Calculated properties

Calculations on iron trialuminide (FeAl3) (Cmcm, orthorhombic) with r2SCAN meta-GGA yield a ΔE_hull of 28 meV per atom, a cohesive energy of the solid of 4.06 eV/atom, a D(EF) of 0.34 per eV per atom, a γ_band of 3.16 mJ/(mol K²) and a density of 4.04 g/cm³. In the lab, FeAl3 (C2/m) shows a density of 3.896 g/cm³.